When CaAgTaS4 (#63) is calculated with r2SCAN+rVV10, the phonon entropy at 50 K is 43.4 J/(mol K), the phonon entropy at 100 K is 100.1 J/(mol K), the phonon entropy at 200 K is 186.9 J/(mol K), the phonon entropy at 298 K is 247.8 J/(mol K), the phonon entropy at 600 K is 363.3 J/(mol K) and the phonon entropy at 1000 K is 450.8 J/(mol K).

When Y5Ir2O12 (#12) is calculated with r²SCAN, the phonon entropy at 50 K is 23 J/(mol K), the phonon entropy at 100 K is 89 J/(mol K), the phonon entropy at 200 K is 243 J/(mol K), the phonon entropy at 298 K is 378 J/(mol K), the phonon entropy at 600 K is 669 J/(mol K) and the phonon entropy at 1000 K is 901 J/(mol K).

When Ni2FeSe4 (C2/m) is calculated with r²SCAN, the phonon entropy at 50 K is 23.8 J/(mol K), the phonon entropy at 100 K is 84.0 J/(mol K), the phonon entropy at 200 K is 181.3 J/(mol K), the phonon entropy at 298 K is 245.7 J/(mol K), the phonon entropy at 600 K is 364.7 J/(mol K) and the phonon entropy at 1000 K is 452.9 J/(mol K).

When Ca2CdAs2 (#36) is calculated with r2SCAN+rVV10, the phonon entropy at 50 K is 22.0 J/(mol K), the phonon entropy at 100 K is 67.0 J/(mol K), the phonon entropy at 200 K is 137.5 J/(mol K), the phonon entropy at 298 K is 184.0 J/(mol K), the phonon entropy at 600 K is 269.0 J/(mol K) and the phonon entropy at 1000 K is 332.5 J/(mol K).

We ran r2SCAN+rVV10 on cadmium telluride (CdTe) (#181) and found that its phonon entropy at 50 K is 22.4 J/(mol K), its phonon entropy at 100 K is 47.0 J/(mol K), its phonon entropy at 200 K is 78.2 J/(mol K), its phonon entropy at 298 K is 97.4 J/(mol K), its phonon entropy at 600 K is 132.0 J/(mol K) and its phonon entropy at 1000 K is 157.4 J/(mol K). Experimentally, CdTe (F-43m) has a standard entropy of 100 J/(mol K) (single crystal, 298 K).

We ran r2SCAN+U on Sr4NiO6 (#167) and found that its phonon entropy at 50 K is 15 J/(mol K), its phonon entropy at 100 K is 63 J/(mol K), its phonon entropy at 200 K is 165 J/(mol K), its phonon entropy at 298 K is 249 J/(mol K), its phonon entropy at 600 K is 421 J/(mol K) and its phonon entropy at 1000 K is 558 J/(mol K).

When triclinic ruthenium tetraphosphide (RuP4) is calculated with r²SCAN, the phonon entropy at 50 K is 2.5 J/(mol K), the phonon entropy at 100 K is 15.5 J/(mol K), the phonon entropy at 200 K is 55.0 J/(mol K), the phonon entropy at 298 K is 91.5 J/(mol K), the phonon entropy at 600 K is 169.0 J/(mol K) and the phonon entropy at 1000 K is 230.5 J/(mol K).

We ran r²SCAN on YbHg3 (#194) and found that its phonon entropy at 50 K is 67.6 J/(mol K), its phonon entropy at 100 K is 128.0 J/(mol K), its phonon entropy at 200 K is 194.8 J/(mol K), its phonon entropy at 298 K is 234.0 J/(mol K), its phonon entropy at 600 K is 303.6 J/(mol K) and its phonon entropy at 1000 K is 354.4 J/(mol K).

When Ag2Cr2TiS6 (P-31m) is calculated with r²SCAN, the phonon entropy at 50 K is 53 J/(mol K), the phonon entropy at 100 K is 126 J/(mol K), the phonon entropy at 200 K is 256 J/(mol K), the phonon entropy at 298 K is 352 J/(mol K), the phonon entropy at 600 K is 535 J/(mol K) and the phonon entropy at 1000 K is 672 J/(mol K).

We ran r²SCAN on MgGe2O5 (#2) and found that its phonon entropy at 50 K is 4.0 J/(mol K), its phonon entropy at 100 K is 21.6 J/(mol K), its phonon entropy at 200 K is 72.8 J/(mol K), its phonon entropy at 298 K is 121.6 J/(mol K), its phonon entropy at 600 K is 235.2 J/(mol K) and its phonon entropy at 1000 K is 330.4 J/(mol K).

When C4H6CdO2S4 (#15) is calculated with r2SCAN+rVV10, the phonon entropy at 50 K is 39 J/(mol K), the phonon entropy at 100 K is 104 J/(mol K), the phonon entropy at 200 K is 209 J/(mol K), the phonon entropy at 298 K is 291 J/(mol K), the phonon entropy at 600 K is 471 J/(mol K) and the phonon entropy at 1000 K is 638 J/(mol K).

We ran r²SCAN on Y2O2(O2) (C2/m) and found that its phonon entropy at 50 K is 4.8 J/(mol K), its phonon entropy at 100 K is 22.8 J/(mol K), its phonon entropy at 200 K is 70.8 J/(mol K), its phonon entropy at 298 K is 113.4 J/(mol K), its phonon entropy at 600 K is 204.6 J/(mol K) and its phonon entropy at 1000 K is 277.8 J/(mol K).

We ran r2SCAN+U on Sr2MnHfO6 (C2/m) and found that its phonon entropy at 50 K is 14 J/(mol K), its phonon entropy at 100 K is 57 J/(mol K), its phonon entropy at 200 K is 145 J/(mol K), its phonon entropy at 298 K is 218 J/(mol K), its phonon entropy at 600 K is 370 J/(mol K) and its phonon entropy at 1000 K is 493 J/(mol K).

When strontium gallium tantalate (Sr2GaTaO6) (#12) is calculated with r²SCAN, the phonon entropy at 50 K is 15 J/(mol K), the phonon entropy at 100 K is 60 J/(mol K), the phonon entropy at 200 K is 151 J/(mol K), the phonon entropy at 298 K is 224 J/(mol K), the phonon entropy at 600 K is 377 J/(mol K) and the phonon entropy at 1000 K is 500 J/(mol K).

When Ba3SrN2F2 (Cm) is calculated with r²SCAN, the phonon entropy at 50 K is 39.2 J/(mol K), the phonon entropy at 100 K is 111.2 J/(mol K), the phonon entropy at 200 K is 220.8 J/(mol K), the phonon entropy at 298 K is 293.6 J/(mol K), the phonon entropy at 600 K is 428.0 J/(mol K) and the phonon entropy at 1000 K is 528.8 J/(mol K).

When Sc2CrVO6 (#146) is calculated with r2SCAN+U, the phonon entropy at 50 K is 4 J/(mol K), the phonon entropy at 100 K is 24 J/(mol K), the phonon entropy at 200 K is 90 J/(mol K), the phonon entropy at 298 K is 156 J/(mol K), the phonon entropy at 600 K is 304 J/(mol K) and the phonon entropy at 1000 K is 425 J/(mol K).